Calculated properties

crystal & space group & functional & result \\
\hline
Pt$_{2}$Pd$_{7}$Sr$_{3}$ & R-3m & r²SCAN & states at the Fermi level per eV per atom of its element (Sr 4d) 0.15; states at the Fermi level per eV per atom of its element (Pd 4d) 0.95; states at the Fermi level per eV per atom of its element (Pt 5d) 1.48 \\
Cu$_{3}$Li$_{5}$O$_{6}$ & P1 & r²SCAN & formation energy -1.46 eV/atom \\